Simulation summary

r2SCAN+rVV10 gives NbP(001) covered by Ni(110), coincidence cell 2 a closest atomic contact across the interface of 2.41 Å.
r2SCAN+rVV10 predicts that Imm2 Cu2GeTe3(101) on R3m InSe(0001) has a closest atomic contact across the interface of 2.42 Å and an interface dipole of 0.13 eV.
r2SCAN+rVV10 gives Bi2O3(11-1) covered by Ta5Si3(211) a closest atomic contact across the interface of 1.87 Å and an interface dipole of 0.832 eV.
r2SCAN+rVV10 gives Nd2S3(101) covered by TiN(100) a closest atomic contact across the interface of 2.72 Å and an interface dipole of -0.748 eV.
r2SCAN+rVV10 gives BaCu2O2(112) covered by Ta2Si(101) a closest atomic contact across the interface of 1.89 Å and an interface dipole of 0.54 eV.
r2SCAN+rVV10 predicts that P6222 NbSi2(10-10) on I-42d CdSnP2(110) has a closest atomic contact across the interface of 2.27 Å and an interface dipole of -1.14 eV.
r2SCAN+rVV10 predicts that CdTe(110) covered by CuRhO2(10-14) has a closest atomic contact across the interface of 2.16 Å.
r2SCAN+rVV10 predicts that YOF(0001) covered by Mo2N(101) has a closest atomic contact across the interface of 2.18 Å and an interface dipole of 1.23 eV.